DFT results

Li$_2$CeUF$_8$ in I-4 by r²SCAN+U -> magnetic moment on the cerium atom 0.96 μ_B, magnetic moment on the uranium atom 2.51 μ_B
Rh$_2$NiGa in Fm-3m by DFT (r2SCAN) -> magnetic moment on the rhodium atom 0.56 μ_B, magnetic moment on the nickel atom 1.10 μ_B
La2B3C2 in P2/m by DFT (r2SCAN) -> magnetic moment on the lanthanum atom 0.09 μ_B
CuMoBr6 in R-3 by r²SCAN+U+rVV10 -> magnetic moment on the copper atom -0.50 μ_B, magnetic moment on the molybdenum atom 2.04 μ_B, magnetic moment on the bromine atom -0.15 μ_B
Co$_5$Ni$_4$Rh in P1 by DFT (r2SCAN) -> magnetic moment on the rhodium atom 0.81 μ_B
CsLaMnCl6 in P312 by r²SCAN+U+rVV10 -> magnetic moment on the manganese atom 4.51 μ_B
LaCo$_4$ in I4/mmm by DFT (r2SCAN) -> magnetic moment on the lanthanum atom -0.23 μ_B
In$_4$CrBr$_7$ in C2/m by r²SCAN+U+rVV10 -> magnetic moment on the chromium atom 3.28 μ_B
EuI2 in Pnma by r²SCAN+rVV10 -> magnetic moment on the europium atom 6.94 μ_B
AgPb$_3$Br$_6$Cl$_2$ in C2/m by r²SCAN+rVV10 -> magnetic moment on the silver atom 0.26 μ_B
Mg4HfAu5 in P4/mmm by DFT (r2SCAN) -> magnetic moment on the hafnium atom 0.30 μ_B
Co$_2$NiRh$_5$ in I4/mmm by DFT (r2SCAN) -> magnetic moment on the cobalt atom 2.25 μ_B, magnetic moment on the nickel atom 0.95 μ_B